First-principles data

| compound | space group | case | method | remark | result |
|---|---|---|---|---|---|
| PdAg8Au3 | P2/m | - | DFT-r2SCAN | metallic, and in good metals electrons carry most of the heat | B/G 3.78; longitudinal elastic wave velocity (v_l) 3.60 km s⁻¹; speed of sound (transverse waves) 1.59 km s⁻¹; average sound velocity 1.80 km s⁻¹; Debye temperature (Θ_D) 208 K; κ_ph,min 0.57 W/m·K |
| rock salt strontium monotelluride | Fm-3m | - | DFT-r2SCAN | - | net magnetization 0.0 μB per atom |
| MnPt15Zn4 | P4/mmm | - | DFT-r2SCAN | - | resistivity × MFP, worst axis 12.4 ×10⁻¹⁶ Ω m²; degree of spin polarization of the current -2 % |
| garnet Y3Al5O12 | Ia-3d | Pd interstitial migration, q = +2 | DFT-r2SCAN | - | migration energy (E_m) for three-dimensional transport 0.92 eV |
| barium trisulfide | P-42_1m | Cl-for-S substitution, site 4e at 0.18 0.68 0.48, in the growth that favours it most | r2SCAN+rVV10 with HSE06 band edges | - | defect formation energy E^f for a mid-gap Fermi level 1.03 eV |
| MnPt2Ga | P4/mmm | - | DFT-HSE06 | not the ground state | formation energy -0.8 eV per atom |
| ScAlN2 | P-4m2 | at 8 GPa | DFT-r2SCAN | - | lowest zone-center optical phonon frequency (negative if imaginary) 278.5 1/cm; Tr(κ_L)/3 at 300 K 97.67 W/m·K; in-plane (⊥ c) lattice thermal conductivity at 300 K 116.0 W/m·K; c-axis component of the lattice thermal conductivity tensor at 300 K 60.93 W/m·K; mean phonon thermal conductivity κ_ph at 300 K, excluding phonon-isotope scattering 97.75 W/m·K |
| SrMoCoP2 | I-4m2 | - | DFT-r2SCAN | - | principal component of the electric field gradient at the strontium site -4.62 ×10²¹ V/m²; asymmetry parameter of the electric field gradient at Sr 0.01; unsigned quadrupole coupling constant (QCC) of Sr 34.1 MHz; position of the highest-frequency peak in the strontium NQR spectrum 5.68 MHz; principal component of the electric field gradient at the molybdenum site 4.64 ×10²¹ V/m²; asymmetry parameter of the electric field gradient at Mo 0.01 |
| Pt3CuAl | Cmcm | - | DFT-r2SCAN | - | interband part of Im ε(ω) at a photon energy of 0.5 eV 71; interband part of Im ε(ω) at a photon energy of 0.75 eV 42; interband part of Im ε(ω) at a photon energy of 1 eV 32; interband part of Im ε(ω) at a photon energy of 1.25 eV 26; interband part of Im ε(ω) at a photon energy of 1.5 eV 22; interband part of Im ε(ω) at a photon energy of 2 eV 16 |
| LaAl3Si | I4mm | - | DFT-r2SCAN | - | shear elastic modulus 33.0 GPa; Young's modulus E 86.9 GPa; Poisson's coefficient ν 0.32; theoretical density 4.08 g/cm³; bulk modulus B 79.4 GPa; universal elastic anisotropy index 0.23 |
| triclinic disilver dimolybdate | - | interstitial O | DFT-HSE06 | further charges may be stable | (0/2−) CTL above the VBM 1.54 eV; (0/2−) CTL below the CBM 1.55 eV |
| Co3Ru | P-6m2 | (0001) slab | DFT-r2SCAN | - | surface energy σ 2.2 J m-2 |